formula; space group; case; method; remark; result
ordered Hg0.5Zn0.5S; Pmn2_1, no. 31; antisite Zn on the Hg sublattice, in the growth that favours it most; r2SCAN with HSE06 band edges; -; formation energy with Fermi level in mid gap -0.08 eV
Nb3B4; Immm, no. 71; -; DFT-r2SCAN; -; "electrons per atom (filled shells, Nb 4d) 4.1; band centre from the Fermi level (filled shells, Nb 4d) -3.65 eV; electrons per atom (filled shells, B 2p) 2.5; band centre from the Fermi level (filled shells, B 2p) -5.22 eV"
CdGdPtGe2; I-4m2, no. 119; -; AM05+U; -; magnetic moment 1.41 μB per atom
Ga(SO4)F; C2/c, no. 15; -; DFT-r2SCAN; -; "field gradient Vzz (Ga) 2.09 ×10²¹ V/m²; field gradient's asymmetry (Ga) 0.34; quadrupole coupling size (Ga) 8.65 MHz; highest NQR line (Ga) 4.41 MHz; field gradient Vzz (S) -1.16 ×10²¹ V/m²; field gradient's asymmetry (S) 0.80"
NiTaN2; R-3m, no. 166; -; DFT-r2SCAN; -; "density 9.06 g/cm³; energy above competing phases 268 meV/atom; states at Fermi level 0.75 per eV per atom"
SrLaAgSe3; Pnma, no. 62; -; r2SCAN+rVV10; -; "electrons per atom (filled shells, Ag 4d) 9.8; band centre from the valence band top (filled shells, Ag 4d) -3.83 eV; electrons per atom (filled shells, La 5d) 1.9; electrons per atom (filled shells, La 4f) 0.2; band centre from the valence band top (filled shells, La 4f) -1.33 eV; electrons per atom (filled shells, Se 4p) 4.9"
orthorhombic YF3; Pnma; F migration by the interstitial mechanism, charge: -1, path: the easiest; r2SCAN on a learned potential's paths; -; migration barrier 0.09 eV
Ag2CoSn3Se8; R-3m, no. 166; -; r2SCAN+SOC; -; "orbital moments (spins along c, Co) 0.062 μB; orbital moments (spins along a, Co) 0.055 μB"
In2CrCl2F2; P-1, no. 2; -; r2SCAN+U+rVV10; -; "mean field temperature 18 K; Curie Weiss temperature -16 K; magnon bandwidth 2.4 meV; fastest magnon speed 1.2 km/s"
Co2HfAl; Fm-3m, no. 225; -; DFT-r2SCAN; -; "states at Fermi level with spin-orbit coupling 0.23 per eV per atom; cohesive energy with spin-orbit coupling 5.28 eV/atom"
Ca4ScHf3As8; R-3m, no. 166; -; DFT-r2SCAN; -; "absorption of a small sphere in water (400 to 700 nm) 18 μm²/μm³; absorption of a small sphere in water (700 to 1350 nm) 4.9 μm²/μm³"
CaMnO(BO3); Pnma, no. 62; -; r2SCAN+U shifted to the HSE06 gap; -; "refractive index at 589 nm (along a) 1.82; refractive index at 589 nm (along b) 1.98; refractive index at 589 nm (along c) 1.95"
Rh2FeIn; P4/mmm, no. 123; -; DFT-r2SCAN; -; "nearest neighbours (Rh–Fe) 2.61 Å; nearest neighbours (Rh–In) 2.77 Å"
Rh4Ni3PtGe4; P-43m, no. 215; at 3 GPa; DFT-PBEsol; -; volume 14.4 Å³ per atom
BaCuAs2; Cmcm, no. 63; -; DFT-r2SCAN; -; "field gradient Vzz (Ba) 1.25 ×10²¹ V/m²; field gradient's asymmetry (Ba) 0.30; quadrupole coupling size (Ba) 7.15 MHz; highest NQR line (Ba) 3.63 MHz; field gradient Vzz (Cu) -0.60 ×10²¹ V/m²; field gradient's asymmetry (Cu) 0.40"
AgAlGe2O6; C2/c, no. 15; native Ge interstitial; DFT-HSE06; further charges may be stable; "transition level above valence band (+1/0) 2.67 eV; transition level below conduction band (+1/0) 0.57 eV"
Rb2ScSbSe4; P2/m, no. 10; -; DFT-HSE06; -; electron effective mass 0.33 electron masses
KTlGa2Br8; R-3, no. 148; -; r2SCAN+rVV10 shifted to the HSE06 gap; -; "refractive index at long wavelengths 1.85; electronic permittivity 3.41; refractive index at 589 nm 1.89; birefringence at long wavelengths 0.003; birefringence at 589 nm 0.002; Abbe number 28"
HfSiSe (hafnium silicon selenide); P4/nmm, no. 129; -; r2SCAN+SOC; The undoped crystal's own electrons and holes change the coefficient by 10 μV/K or more up to 10²¹ per cm³ at 300 K, up to 10²¹ at 600 K and up to 10²¹ at 900 K, and the second set's often at heavier doping and lower temperature too. Those values, of which some even have their sign reversed, hang on the overlap, and on giving electrons and holes the same relaxation time. r2SCAN can close a real gap. HSE06 gives these bands no gap; "undoped Seebeck coefficient with scattering by density of states (300 K) 5 μV/K; undoped Seebeck coefficient with scattering by density of states (600 K) 11 μV/K; undoped Seebeck coefficient with scattering by density of states (900 K) 16 μV/K"
MgCdO2; R-3m; at 600 K; DFT-r2SCAN; -; "frequency below which heat is carried (50%) 97 cm-1; frequency below which heat is carried (90%) 320 cm-1"
B1 thorium monocarbide; -; -; DFT-r2SCAN; -; "shear modulus 78 GPa; Young's modulus 198 GPa"
Cu2HgSiTe2S2; C2, no. 5; -; DFT-r2SCAN; -; "mean Bader charge (Cu) 0.40 e; mean Bader charge (Hg) 0.35 e; mean Bader charge (Si) 1.71 e; mean Bader charge (Te) -0.36 e; mean Bader charge (S) -1.08 e"
Sc3HfCu2; P4mm; -; DFT-r2SCAN; -; "permittivity at 633 nm (ε1) -2.9; permittivity at 633 nm (ε2) 16"
pentaerythritol (C5H12O4); -; -; r2SCAN+rVV10; -; distance to the next valence band 0.00 eV